First-principles data

Nb-Re compound Nb2Re3 [C2/m] by PET-OMat-S (machine-learned potential) -> formation energy from the elements -0.07 eV per atom